Simulation summary

We ran r²SCAN shifted to the HSE06 gap on Ti2Pd2GaBi (I-42d) and found that its theoretical onset above band gap is 0.40 eV, its onset of direct absorption at 10 per μm is 1.38 eV, its direct absorption at 589 nm is 72 per μm and its efficiency of an ideal solar cell 0.5 μm thick by direct absorption is 16.6 %.
We ran r²SCAN on an OsRe electrode on a-HfSiO4 (remark: a learned potential made the glass; this method failed a lab check: effective work function on HfO₂) and found that its effective work function is 4.61 eV.
We ran r²SCAN on tetragonal YPdZnSi2 (I-4m2) and found that its field gradient Vzz (Zn) is -1.42 ×10²¹ V/m², its field gradient's asymmetry (Zn) is 0.00, its quadrupole coupling size (Zn) is 4.20 MHz, its highest NQR line (Zn) is 1.26 MHz, its field gradient Vzz (Si) is 1.06 ×10²¹ V/m² and its field gradient's asymmetry (Si) is 0.64.
We ran r²SCAN on trigonal BaZnO2 (P3121) and found that its thermal expansion at 300 K (a) is 7.6 ppm/K, its thermal expansion at 300 K (b) is 7.6 ppm/K and its thermal expansion at 300 K (c) is 14.1 ppm/K.